Computed values

Compound  Symmetry  Theory  Result
Sc4GeSiC  #63  DFT (r2SCAN)  total solar absorptance of an opaque surface 53 %; daylight transmittance of a 10 nm film 25 %; spectral width of the indefinite-permittivity range 0.00 eV; mean interband ε″ (800–2500 nm) 19
KZnBi  P63/mmc  r2SCAN+rVV10  total solar absorptance of an opaque surface 65 %; daylight transmittance of a 10 nm film 32 %; spectral width of the indefinite-permittivity range 0.00 eV; mean interband ε″ (800–2500 nm) 6.3
CdPo  #216  r2SCAN+rVV10  total solar absorptance of an opaque surface 68 %; daylight transmittance of a 10 nm film 39 %; mean interband ε″ (800–2500 nm) 2.9
Ac2GeTe  R-3m  r2SCAN+rVV10  total solar absorptance of an opaque surface 66 %; daylight transmittance of a 10 nm film 54 %; spectral width of the indefinite-permittivity range 0.00 eV; mean interband ε″ (800–2500 nm) 10